First-principles data

## O [P41212], at 4 GPa
rVV10+SOC results
highest spin magnetic moment among all atomic sites: 0.812 μ_B
maximum on-site orbital magnetic moment (absolute value): 0.001 μ_B

## F$_{3}$GaV [Pm$\bar{3}$m, No. 221]
PBEsol+U results
highest spin magnetic moment among all atomic sites: 2.726 μ_B